{"formula": "Nb₂Pt₃Sn₃", "sg": "R3m", "xc": "DFT (r2SCAN)", "unit cell volume (hexagonal axes) [Å³]": 493.4, "number of atoms in the cell": 24}
{"formula": "Mn2FeCo5", "sg": "C2/m", "xc": "PET-OMat-S (machine-learned potential)", "unit cell volume (16 atoms) [Å³]": 183.7}
{"formula": "GaSbO₄", "sg": "P3₁21", "xc": "DFT-PBE", "unit cell volume (18 atoms) [Å³]": 293.9}
{"formula": "Zr₄Co₃Rh", "sg": "Pm", "xc": "DFT (r2SCAN)", "unit cell volume [Å³]": 133.8, "number of formula units Z": 1}
{"formula": "wurtzite SnC", "sg": "P63mc", "xc": "rVV10", "unit cell volume [Å³]": 67.51, "number of atoms in the cell": 4, "volume per atom [Å³]": 16.88}
{"formula": "Co₂AgCu", "sg": "I4̄m2", "xc": "SevenNet-l3i5 (machine-learned potential)", "unit cell volume [Å³]": 417.8, "number of atoms in the cell": 32, "volume per atom [Å³]": 13.06}
{"formula": "BiGa2N3", "sg": "P3m1", "xc": "DFT (LDA)", "unit cell volume [Å³]": 164.2, "number of atoms in the cell": 12}
{"formula": "Na₆H₂ClF₃", "sg": "Cm", "xc": "r²SCAN+D3(BJ)", "unit cell volume (Z = 2) [Å³]": 335.6}
{"formula": "Y2C2Te", "sg": "C2/m", "xc": "DFT (r2SCAN)", "unit cell volume (10 atoms) [Å³]": 199.5, "volume per atom [Å³]": 19.95}
{"formula": "γ-AlH₃", "xc": "DFT-PBEsol", "unit cell volume [Å³]": 228.8, "number of atoms in the cell": 24, "volume per atom [Å³]": 9.533}
{"formula": "Rb₃Ba₂BiI₄", "sg": "P6₃/mmc", "xc": "DFT (r2SCAN)", "unit cell volume (20 atoms) [Å³]": 995.8}
{"formula": "NaBaScWO₆", "sg": "F4̄3m", "xc": "BLYP", "unit cell volume [Å³]": 551.0, "number of atoms in the cell": 40}
{"formula": "InAl₃P₄", "sg": "R3m", "xc": "GFN1-xTB (tight binding)", "unit cell volume (hexagonal axes) [Å³]": 545.2, "number of formula units Z": 3, "volume per atom [Å³]": 22.72}
{"formula": "CaPd3Ge", "sg": "P4mm", "xc": "hybrid DFT (HSE06)", "unit cell volume [Å³]": 93.70, "number of formula units Z": 1}
{"formula": "WMo5N6", "sg": "C2/m", "xc": "PET-OMAD-S (machine-learned potential)", "unit cell volume (24 atoms) [Å³]": 235.5}
{"formula": "IBr", "sg": "P21/c", "xc": "DFT (LDA)", "unit cell volume [Å³]": 514.2, "number of formula units Z": 8, "volume per atom [Å³]": 32.14}